Calculated properties

crystal & symmetry & case & method & remark & result \\
\hline
HfGeSe3 & Pnma & neutral Hf vacancy (V_{Hf}) & r2SCAN+rVV10 & - & ΔM_tot per vacancy 0.00 Bohr magnetons \\
Au2GeO3 & Imm2 & - & SOGGA & - & electronic DOS in a window of about ±0.2 eV centered on the Fermi energy 0.141 states/eV per atom \\
Ge2ON2 & Cmc2_1 & N self-interstitial (N_{i}) & r2SCAN with HSE06 band edges & further charges may be stable & number of unpaired electrons per defect of charge +3 0.00; number of unpaired electrons per defect of charge +1 0.00; number of unpaired electrons per defect of charge 0 1; number of unpaired electrons per defect of charge -1 0.00; number of unpaired electrons per defect of charge -3 0.00 \\
Hg4Mg2Se5S & Cm & (100) in-plane biaxial strain of +1.5% & HSE06 & - & lowest zone-center optical phonon frequency (negative if imaginary) 27.51 cm^-1 \\
CuAsOSe & P2_1 & - & r2SCAN & - & energy separation between the two highest valence bands 0.12 eV \\
magnesium vanadium oxide Mg3V2O8 & Cmce & calculated at 300 K & r2SCAN & - & a-axis phonon thermal conductivity κ_ph 9.3 W/m-K; lattice thermal conductivity along the b axis 8.6 W/m-K; lattice thermal conductivity κ_l in the c direction 11 W/m-K \\
hafnium gallium carbide Hf5Ga2C3 & R-3m & (10-10) in-plane biaxial strain of -0.8% & r2SCAN & - & electronic DOS in a window of about ±0.2 eV centered on the Fermi energy 0.242 states/eV per atom; energy relative to the unstrained structure 2.350 meV atom⁻¹; mean in-plane normal stress in the tension-positive convention -2.982 GPa \\
Rb3Ag2MgF9 & P-3m1 & - & HSE06 & - & highest Ag on-site moment magnitude within atom-centered spheres 0.56 Bohr magnetons; highest F on-site moment magnitude within atom-centered spheres 0.17 Bohr magnetons \\